Computed values

Mn3W2Si (space group No. 194) was studied in r2SCAN, where its formation energy of the most stable exchange antisite pair equals 0.56 eV.
C14H32Gd2O28 (space group No. 2) was studied in r2SCAN+rVV10, where its C24 equals 0.5 GPa, its C25 equals -1.6 GPa, its C26 equals -7.0 GPa, its C34 equals -1.1 GPa, its C35 equals 1.9 GPa and its C36 equals -0.6 GPa.
Y2NCl3 (space group No. 60) was studied in r2SCAN shifted to the HSE06 gap, where its absorption threshold for vertical transitions at α = 1 μm⁻¹ equals 4.98 eV, its calculated excess of the optical onset over the energy gap equals 0.13 eV, its absorption threshold for vertical transitions at α = 10 μm⁻¹ equals 5.18 eV, its direct absorption coefficient at 589 nm equals 0.00 per μm and its photovoltaic efficiency limit of a 0.5 μm film from direct optical transitions equals 0.0 %.
K3H2I3 (space group No. 12) was studied in r2SCAN+rVV10 shifted to the HSE06 gap, where its absorption threshold for vertical transitions at α = 1 μm⁻¹ equals 5.34 eV, its calculated excess of the optical onset over the energy gap equals 0.04 eV, its absorption threshold for vertical transitions at α = 10 μm⁻¹ equals 5.69 eV, its direct absorption coefficient at 589 nm equals 0.00 per μm and its photovoltaic efficiency limit of a 0.5 μm film from direct optical transitions equals 0.0 %.
Ge3Bi2Te6 (space group No. 160) (pressure: 4 GPa) was studied in rVV10, where its near-Fermi-level density of states (DOS, window half-width ≈ 0.4 eV) equals 0.271 states/eV per atom.
Within r2SCAN with HSE06 band edges, Co_Zn in LN-type TiZnO3 (remark: further charges may be stable) is found to have a trap level E_t − E_v (3+/2+) of 0.69 eV, a trap depth E_c − E_t (3+/2+) of 3.88 eV, a trap level E_t − E_v (2+/+) of 1.13 eV, a trap depth E_c − E_t (2+/+) of 3.44 eV, a trap level E_t − E_v (+/0) of 2.15 eV and a trap depth E_c − E_t (+/0) of 2.42 eV.
Ca3GeSi2O9 (space group No. 2) was studied in r2SCAN, where its E_f equals -3.0 eV/atom.
Within r2SCAN+rVV10 shifted to the HSE06 gap, CsYSe2 (space group P63/mmc) is found to have a n_∞ of 2.26, a high-frequency dielectric constant ε_∞ of 5.12, a 589 nm refractive index of 2.40, a long-wavelength refractive-index anisotropy of 0.055, an optical birefringence at 589 nm of 0.076 and an Abbe number V_d of 12.